Simulation summary

[r2SCAN+rVV10] B3 Ca4 Li1 N6 (space group Im-3m, #229) (remark: with most of the surface rearranged): ⟨γ⟩_Wulff = 1.28 J/m², percentage of total facet area from the dominant form in the equilibrium morphology = 99 %, flatness of the equilibrium crystal shape = 1, crystal elongation from the Wulff construction = 1, ECS sphericity = 0.95, formation energy of a 5 nm nanoparticle = -1.258 eV/atom
[r2SCAN] PbSn(BO3)2 (space group R-3): ⟨γ⟩_Wulff = 0.68 J/m², percentage of total facet area from the dominant form in the equilibrium morphology = 38 %, flatness of the equilibrium crystal shape = 1.76, crystal elongation from the Wulff construction = 1, ECS sphericity = 0.88, formation energy of a 5 nm nanoparticle = -2.079 eV/atom
[r2SCAN+rVV10] Mg3Pd4Si (space group P4/mmm): ⟨γ⟩_Wulff = 1.31 J/m², flatness of the equilibrium crystal shape = 1, crystal elongation from the Wulff construction = 1.01, ECS sphericity = 0.92, formation energy of a 5 nm nanoparticle = -0.465 eV/atom
[r2SCAN] Ca3 Ni13 Sr1 (space group R3m, #160): ⟨γ⟩_Wulff = 0.60 J/m², percentage of total facet area from the dominant form in the equilibrium morphology = 72 %, flatness of the equilibrium crystal shape = 4.88, crystal elongation from the Wulff construction = 1, ECS sphericity = 0.61, formation energy of a 5 nm nanoparticle = 0.093 eV/atom
[r2SCAN+rVV10] Hg4 S4 Te1 Zn1 (space group I-4m2, #119), face: (1 1 10): ⟨γ⟩_Wulff = 0.33 J/m², percentage of total facet area from the dominant form in the equilibrium morphology = 51 %, flatness of the equilibrium crystal shape = 1.39, crystal elongation from the Wulff construction = 1, ECS sphericity = 0.90, formation energy of a 5 nm nanoparticle = -0.238 eV/atom
[r2SCAN] Co1 In1 Y2 (space group P4/mmm, #123): ⟨γ⟩_Wulff = 1.26 J/m², percentage of total facet area from the dominant form in the equilibrium morphology = 40 %, flatness of the equilibrium crystal shape = 1.08, crystal elongation from the Wulff construction = 1, ECS sphericity = 0.96, formation energy of a 5 nm nanoparticle = -0.170 eV/atom
[r2SCAN] As2 Co2 Na1 (space group I4/mmm, #139): ⟨γ⟩_Wulff = 0.66 J/m², percentage of total facet area from the dominant form in the equilibrium morphology = 44 %, flatness of the equilibrium crystal shape = 3.19, crystal elongation from the Wulff construction = 1, ECS sphericity = 0.76, formation energy of a 5 nm nanoparticle = -0.192 eV/atom
[r2SCAN+rVV10] F1 Si1 Sr1 (space group R-3m, #166): ⟨γ⟩_Wulff = 0.68 J/m², percentage of total facet area from the dominant form in the equilibrium morphology = 30 %, flatness of the equilibrium crystal shape = 1.32, crystal elongation from the Wulff construction = 1, ECS sphericity = 0.92, formation energy of a 5 nm nanoparticle = -2.212 eV/atom
[r2SCAN] Hg1 Mg3 Se4 (space group P-43m, #215): ⟨γ⟩_Wulff = 0.45 J/m², flatness of the equilibrium crystal shape = 1, crystal elongation from the Wulff construction = 1, ECS sphericity = 0.93, formation energy of a 5 nm nanoparticle = -1.059 eV/atom
[r2SCAN] O32 Ti17 (space group I-4m2, #119): ⟨γ⟩_Wulff = 0.76 J/m², percentage of total facet area from the dominant form in the equilibrium morphology = 91 %, flatness of the equilibrium crystal shape = 1, crystal elongation from the Wulff construction = 1.38, ECS sphericity = 0.86, formation energy of a 5 nm nanoparticle = -3.198 eV/atom
[r2SCAN] CsTa14Nb4W16S4 (space group P4/mmm): ⟨γ⟩_Wulff = 0.64 J/m², percentage of total facet area from the dominant form in the equilibrium morphology = 82 %, flatness of the equilibrium crystal shape = 8.75, crystal elongation from the Wulff construction = 1, ECS sphericity = 0.47
[r2SCAN+rVV10] K4PtSn9 (space group I4mm): ⟨γ⟩_Wulff = 0.20 J/m², flatness of the equilibrium crystal shape = 1